Calculated properties

Sc2S3 [P-1] was studied in DFT (r2SCAN), where its ε_inf equals 7.04, its ionic part of the relative permittivity equals 12.5, its refractive index equals 2.65, its optical birefringence equals 0.119, its electronic zero-frequency reflectivity R(0) equals 0.205 and its electronic polarizability volume equals 17.1 Å³ per formula unit. Within r2SCAN, of the electrons alone, at long wavelengths, NbO5P [Pna2_1] is found to have an optical birefringence of 0.173 and a refractive index of 1.822. a VZrGe(001) slab [I4/mmm] (outermost layer Zr, subsurface Ge) was studied in DFT (r2SCAN), where its mean tensile surface stress (τ11 + τ22)/2 equals -1.1 N/m. MgW2O6 [Pmn21] was studied in hybrid DFT (HSE06), where its ε_inf equals 9.46, its refractive index equals 3.08, its optical birefringence equals 0.256, its electronic zero-frequency reflectivity R(0) equals 0.259 and its electronic polarizability volume equals 18.3 Å³ per formula unit.